Computed values

Within r2SCAN+rVV10, Hf4CuBi2S11Cl (space group P21/m, #11) is found to have a total magnetic moment per formula unit of 0.00 μ_B.
Fe5Ge (space group P4/mmm, #123) was studied in LDA, where its total spin moment per formula unit equals 11.41 μB.
cubic cobalt(II,III) oxide was studied in vdW-DF3-opt2 (remark: in its own antiferromagnetic order), where its total spin moment equals 0.00 μB/formula unit.
Mn2VO5 (space group C2/m) was studied in r2SCAN+U, where its magnetic moment equals 9.00 μB per formula unit.
Within GGA-PBEsol, Rb3Zn4As4Br (space group P4/mmm) is found to have a magnetic moment of 0.00 μB per formula unit.
Sr2CaRuO6 (space group I4/m) was studied in r²SCAN (remark: other calculations of this phase find no net moment), where its magnetic moment per formula unit equals 2.0 μB.
Within r²SCAN, RhK2Te3O12 (space group R-3m, #166) is found to have a magnetic moment of 0.00 μB/formula unit.
Within r²SCAN, CoSi35C36 (space group P3m1, #156) (remark: the magnetic order is undecided) is found to have a total spin moment of 1.00 μB/formula unit.
copper iron selenide (space group R3m, #160) was studied in r2SCAN+rVV10, where its total magnetic moment equals 0.00 μB/formula unit.
Ga3Al3Mn2 (space group P2/m, #10) was studied in LDA (remark: another spin order may be lower), where its net magnetic moment equals 3.22 μB per formula unit.
Na6Cr7O14 (space group R-3) was studied in r²SCAN (remark: another spin order may be lower), where its net moment per formula unit equals 20.01 μB.
In3Sr8Li5 (space group Pm-3m, #221) was studied in r²SCAN, where its net magnetic moment equals 0.00 μB per formula unit.
Within HSEsol, Al16CdPb7Te32 (space group I422, #97) is found to have a total spin moment per formula unit of 0.00 μB.
Within GGA-PBEsol, CrLi2OBr5 (space group Cm, #8) (remark: another spin order may be lower) is found to have a magnetic moment of 1.00 μB/formula unit.
Within r²SCAN, FeMnTa2 (space group P4/mmm, #123) is found to have a net moment per formula unit of 0.89 μB.
Tl2GeO3 (space group Cmc21) was studied in r²SCAN, where its total magnetic moment per formula unit equals 0.00 μB.
AcPtGe (space group P63/mmc) was studied in r²SCAN, where its magnetic moment equals 0.00 μB/formula unit.
CoMo (space group R-3m) was studied in WC (remark: not the ground state), where its total spin moment per formula unit equals 0.35 μB.
V4Mn3NaO12 (space group C2/m, #12) was studied in r2SCAN+U, where its net moment equals 18.0 μB/formula unit.
MoIn2O6 (space group C2/c, #15) was studied in r²SCAN, where its magnetic moment equals 0.00 μB per formula unit.
Be4Ru (space group Cmcm, #63) was studied in GGA-PBEsol, where its total magnetic moment equals 0.00 μB/formula unit.
Zn3RuFe2 (space group P4/mmm, #123) was studied in HSEsol (remark: doubtful: the cell isn't fully relaxed; another spin order may be lower), where its total magnetic moment per formula unit equals 6.47 μB.
Within r²SCAN, CrSi2-type niobium digermanide is found to have a magnetic moment of 0.00 μB/formula unit.
Within HSE, BiInB2O6 (space group C2, #5) is found to have a total magnetic moment of 0.00 μB/formula unit.
NiIrMnMo (space group Pmmm, #47) was studied in LDA (remark: another spin order may be lower), where its magnetic moment equals 1.43 μB per formula unit.
Within r2SCAN+U, Cr2FeKO8 (space group C2/m, #12) is found to have a total spin moment per formula unit of 0.00 μB.
ThSi2-type yttrium disilicide (space group I41/amd, #141) was studied in r²SCAN, where its net magnetic moment equals 0.00 μB/formula unit.
Within HSEsol, Nb8Ba8K8TeS31 (space group Pm, #6) is found to have a total magnetic moment per formula unit of 0.00 μ_B.
AgNaTe (space group Pnma, #62) was studied in r²SCAN, where its net magnetic moment equals 0.00 μB per formula unit.
Within r²SCAN, Mn2O5S (space group I41/amd, #141) is found to have a net magnetic moment of 0.00 μB/formula unit.
Se6S2 (space group P21/c) was studied in r²SCAN, where its total spin moment per formula unit equals 0.00 μB.
MnCuF4 (space group Cmmm) was studied in r²SCAN (remark: another spin order may be lower), where its magnetic moment equals 4.00 μB per formula unit.